Computed values

We ran r2SCAN+U+rVV10 on AgVI3 in No. 12 and found that its exfoliation energy is 13.0 meV/Å².
When PtSnF6 in No. 12 is calculated with r2SCAN+rVV10, the exfoliation energy is 16.7 meV/Å², the exfoliation energy is 56 meV/atom, the layer ionisation energy is 7.96 eV and the layer electron affinity is 5.70 eV.
We ran r2SCAN+rVV10 on Na2SrP2S6·8H2O in No. 15 and found that its exfoliation energy is 33.4 meV/Å², its exfoliation energy is 68 meV/atom, its exfoliation energy without relaxing the layer is 48.6 meV/Å² and its layer ionisation energy is 5.52 eV.
We ran r2SCAN+rVV10 on GaAl2Te3 in No. 12 and found that its exfoliation energy is 13.8 meV/Å², its exfoliation energy is 56 meV/atom and its layer ionisation energy is 5.19 eV.
When tungsten telluride (WTe2) in No. 187 is calculated with r2SCAN+rVV10, the exfoliation energy is 13.9 meV/Å², the exfoliation energy is 50 meV/atom, the exfoliation energy from a better stacking is 22.0 meV/Å² and the layer ionisation energy is 4.88 eV.
We ran r2SCAN+rVV10 on Ba2SrIr in No. 65 and found that its exfoliation energy is 24.2 meV/Å², its exfoliation energy is 161 meV/atom, its exfoliation energy from a better stacking is 29.9 meV/Å², its layer states at Fermi level is 0.32 per eV per atom and its layer work function is 2.22 eV.
We ran r2SCAN+rVV10 on PdSe2 in Pbca and found that its exfoliation energy is 26.4 meV/Å², its exfoliation energy is 150 meV/atom, its layer ionisation energy is 5.61 eV and its layer electron affinity is 4.00 eV.
We ran r2SCAN+rVV10 on CH3N5OZn in No. 57 and found that its exfoliation energy is 30.3 meV/Å², its exfoliation energy is 46 meV/atom, its layer ionisation energy is 5.16 eV and its layer electron affinity is 1.17 eV.
We ran r2SCAN+D4 on Ta3NbSe2 in No. 99 and found that its exfoliation energy is 25.9 meV/Å² and its exfoliation energy without the dispersion term is 9.31 meV/Å².
We ran r2SCAN+rVV10 on α-sodium hydroxide and found that its exfoliation energy is 19.3 meV/Å².
We ran r2SCAN+U+rVV10 on AgVI4 in C2/m and found that its exfoliation energy is 14.6 meV/Å², its exfoliation energy is 73 meV/atom, its exfoliation energy from a better stacking is 14.9 meV/Å², its layer states at Fermi level is 0.67 per eV per atom and its layer work function is 5.86 eV.
We ran r2SCAN+rVV10 on EuGa2I6 in No. 146 and found that its exfoliation energy is 11.1 meV/Å², its exfoliation energy is 59 meV/atom and its layer ionisation energy is 4.52 eV.
We ran r2SCAN+rVV10 on Zn3In2S6 in No. 156 and found that its exfoliation energy is 58.9 meV/Å², its exfoliation energy is 69 meV/atom, its exfoliation energy from a better stacking is 62.0 meV/Å², its layer states at Fermi level is 0.33 per eV per atom and its layer step in vacuum level is 3.91 eV.
When Al(NH3)PO4 in No. 143 is calculated with r2SCAN+D4, the exfoliation energy is 114.6 meV/Å².
We ran r2SCAN+rVV10 on Mg2Al2Te2S3 in No. 164 and found that its exfoliation energy is 15.4 meV/Å², its exfoliation energy is 23 meV/atom and its layer ionisation energy is 5.57 eV.
When GaNH2 in P3m1 is calculated with r2SCAN+rVV10, the exfoliation energy is 36.2 meV/Å², the exfoliation energy is 79 meV/atom, the layer step in vacuum level is 3.51 eV, the layer thickness between outermost nuclei is 3.27 Å and the layer strain when freed is -0.3 %.